Simulation summary

At the HSE06 hybrid DFT level, La2Ti2O5Te2 in I4/mmm shows a formation energy of -2.79 eV per atom.